First-principles data

formula; symmetry; system; experimental value; functional; coefficient of the T-linear term in the electronic heat capacity [mJ/(mol K²)]
AgCo4Se8; F-43m; -; -; PBEsol+DMFT; 24.09
PtVS3Te; P3m1; -; -; PBEsol+DMFT; 26.868
Cd2CuTi2Zr; I4/mmm; -; -; PBEsol+DMFT; 27.552
SrCaRu2Si2; P4mm; -; -; PBEsol+DMFT; 4.728
Co3Al2; R-3m; +1.6% uniaxial strain along [0001]; -; PBEsol+DMFT; 50.70
PtCo2Te6; P-31m; (10-10) surface, film 11.6 angstroms in thickness; -; PBEsol+DMFT; 15.948
Zr2FePd; P4/mmm; -; -; PBEsol+DMFT; 18.716
TiHfSi; P-62m; -; -; PBEsol+DMFT; 3.579
YNiGe; P63/mmc; on the lattice of LaNiGe; -; PBEsol+DMFT; 9.078
GaRhHf; Pnma; -; -; PBEsol+DMFT; 3.132
V2CS; R-3m; -; -; PBEsol+DMFT; 6.236
Ti5VC6; C2/m; (100) plane strained biaxially by +1.5%; -; PBEsol+DMFT; 8.34
Mo3Ta5; P4/mmm; -; -; PBEsol+DMFT; 19.536
L12 Rh3Ti; -; -; Sommerfeld coefficient = 11.4 mJ/(mol K²) (low-temperature specific heat); PBEsol+DMFT; 9.352
Ni4Rh; I4/mmm; (001) plane strained biaxially by -2%; -; PBEsol+DMFT; 56.90
Ag3CuNi4Co4Al4; Immm; -; -; PBEsol+DMFT; 85.94